| crystal | space group | method | remark | formation energy per atom [eV/atom] |
|---|---|---|---|---|
| FrK2AgAu2Bi2 | C2/m | r2SCAN+SOC | doubtful: it includes the strain energy of another functional's geometry | -0.39 |
| LaMo2Ge2C | P4/mmm | r2SCAN | - | -0.46 |
| Sr3CaAg2Sb2 | P-4m2 | r2SCAN | - | -0.79 |
| Ba3SrO4 | Amm2 | HSE06 | - | -2.57 |
| Cs2RbPuCl6 | P21/c | r2SCAN+rVV10 | - | -2.43 |
| Bi2TeS2 | R-3m | r2SCAN+rVV10 | - | -0.31 |
| IrGa2Al6 | P-62m | PET-OMat-S (machine-learned potential) | - | -0.27 |
| CsYCl2Br2 | R3m | PBEsol | - | -2.10 |